{"compound": "hexagonal Ba2CuAuAs2", "space_group": "P-6m2", "method": "r²SCAN+rVV10", "electronic density of states N(E_F) with SO coupling [per eV per atom]": 0.06}
{"compound": "monoclinic Tl2VI4Cl2", "space_group": "C2/m", "method": "HSE06", "highest V on-site moment magnitude within atom-centered spheres [μB]": 1.00}
{"compound": "TaGe2", "space_group": "P6222", "method": "r2SCAN", "phonon energy at 50% accumulation of the 77 K electrical resistivity [meV]": 14}
{"compound": "LaCuOS(102) [P4/nmm]/GaAs(110) [F-43m] heterostructure", "method": "r²SCAN+rVV10 with HSE06 band edges", "valence band step from GaAs to LaCuOS [eV]": -0.428, "conduction band step from GaAs to LaCuOS [eV]": 1.12}
{"compound": "triclinic CuMgP2O7", "space_group": "P-1", "method": "r2SCAN", "elastic stiffness C24 [GPa]": 21.8, "elastic stiffness C25 [GPa]": -3.1, "elastic stiffness C26 [GPa]": 17.0, "elastic stiffness C34 [GPa]": 16.0, "elastic stiffness C35 [GPa]": -21.0, "elastic stiffness C36 [GPa]": 1.8}
{"compound": "orthorhombic Ba3YTe4", "space_group": "Cmmm", "method": "r²SCAN+rVV10", "T_lum (film thickness 10 nm) [%]": 90, "hyperbolic spectral bandwidth Δ(ħω) [eV]": 0.00, "average imaginary part of the interband relative permittivity (800–2500 nm)": 0.89}
{"compound": "amorphous Si0.73Sc0.2Ta0.07O1.935", "method": "HSE06", "remark": "a learned potential made the glass", "calculated E_g including tail states [eV]": 5.356}
{"compound": "Ba2Rh5B4", "space_group": "Fmmm", "method": "r2SCAN", "elastic stiffness C11 [GPa]": 310, "elastic stiffness C12 [GPa]": 81.4, "elastic stiffness C13 [GPa]": 83.4, "elastic stiffness C22 [GPa]": 208, "elastic stiffness C23 [GPa]": 97.8, "elastic stiffness C33 [GPa]": 314}